Computed values

SevenNet-0 (machine-learned potential) run on Ca₃SbBr₃ (#221) finished: unit cell volume (7 atoms) = 232.5 Å³
r²SCAN run on Rb₃BeH₅ (#140) finished: unit cell volume = 661.0 Å³, number of atoms in the cell = 36
DFT-LDA run on GeSeTe (Immm) finished: unit cell volume = 340.8 Å³, number of formula units Z = 4, volume per atom = 28.40 Å³
r²SCAN run on K₆MgO₄ (#186) finished: unit cell volume = 406.3 Å³, number of atoms in the cell = 22
r2SCANh run on body-centered cubic silver phosphate finished: unit cell volume = 217.4 Å³, number of formula units Z = 2, volume per atom = 13.59 Å³
PET-OMAD-S (machine-learned potential) run on AuPbAs (P213) finished: unit cell volume (Z = 4) = 279.6 Å³, volume per atom = 23.30 Å³
optB88-vdW run on Zn2Si2C3 (R3m) finished: unit cell volume (hexagonal axes, 21 atoms) = 242.2 Å³
r²SCAN run on CaThN2 (I41/amd) finished: unit cell volume (16 atoms) = 267.8 Å³
DFT-LDA run on AuCu3-type YIn₃ finished: unit cell volume (4 atoms) = 91.94 Å³
PET-OMat-S+D3(BJ) (machine-learned potential) run on Ag₂BiPS₄ (#12) finished: unit cell volume (16 atoms) = 307.0 Å³
r2SCAN+U run on CaPuBr₆ (#148) finished: unit cell volume (hexagonal axes, Z = 3) = 823.0 Å³
r²SCAN run on Ni₄Ga₃Si (#146) finished: unit cell volume (hexagonal axes, 24 atoms) = 285.8 Å³
GGA-PBE run on NbVS₅ (#31) finished: unit cell volume = 431.2 Å³, number of atoms in the cell = 14
rigid-ion Morse (force field) run on Cu₂ScAlO₄ (#164) finished: unit cell volume = 90.66 Å³, number of formula units Z = 1
MACE-MPA-0+D3(BJ) (machine-learned potential) run on Rh₄Bi₃PS₄ (#146) finished: unit cell volume (hexagonal axes) = 660.3 Å³, number of formula units Z = 3
r²SCAN run on Li₂AuTl (#216) finished: unit cell volume = 285.4 Å³, number of atoms in the cell = 16, volume per atom = 17.84 Å³